Calculated properties

At the r²SCAN level, Pd6Au2Sb (C2/m, No. 12) shows a cell volume V (Z = 2) of 290.5 Å³ and a volume per atom of 16.14 Å³.
According to HSE06, MgCdZnO3 (Cm, No. 8) has a conventional cell volume of 158.1 Å³ and a number of formula units Z of 2.
At the r2SCAN+rVV10 level, GdAg2RhC16N12 (Pm, No. 6) shows a unit-cell volume (Z = 1) of 492.2 Å³.
At the optB88-vdW level, MgNbIrZn (F-43m, No. 216) shows a unit-cell volume of 253.6 Å³ and a number of formula units Z of 4.
At the r2SCAN+rVV10 level, NiAuTe (P4/nmm, No. 129) shows a unit-cell volume (Z = 2) of 124.0 Å³ and a volume per atom of 20.67 Å³.
According to PET-OMat-S (machine-learned potential), Al3Ni4 (I4/mmm, No. 139) has a unit cell volume of 170.2 Å³ and a number of atoms in the cell of 14.
At the MACE-MPA-0 (machine-learned potential) level, CSi5N8 (R-3m, No. 166) shows a cell volume V (hexagonal axes, 42 atoms) of 347.1 Å³.
According to r2SCAN0, half-Heusler TiPdGe has a cell volume (12 atoms) of 202.8 Å³.
At the GGA-PBEsol level, TaMoW2 (Pmmm, No. 47) shows a unit cell volume (4 atoms) of 63.99 Å³.
According to r²SCAN, MnCo3 (P4/mmm) has a cell volume V (Z = 1) of 46.08 Å³.
According to r²SCAN, RbCa3Ge4 (Pmmn, No. 59) has a cell volume V of 434.9 Å³, a number of formula units Z of 2 and a volume per atom of 27.18 Å³.
At the r²SCAN level, Co3Ni4Cu (R-3m, No. 166) shows a volume of the conventional unit cell (hexagonal axes, Z = 3) of 256.8 Å³.
According to PET-OMat-S+D3(BJ) (machine-learned potential), KInTe2 (I-4m2) has a cell volume of 286.0 Å³ and a number of atoms in the cell of 8.
According to MACE-MPA-0 (machine-learned potential), tetragonal scheelite NaO4I has a unit cell volume of 383.5 Å³ and a number of atoms in the cell of 24.
At the r²SCAN level, Mg2RuIrSi2 (P-4m2, No. 115) shows a volume of the conventional unit cell (6 atoms) of 99.18 Å³ and a volume per atom of 16.53 Å³.
At the r²SCAN level, gamma''-NbNi3 (I4/mmm) shows a cell volume of 96.40 Å³ and a number of atoms in the cell of 8.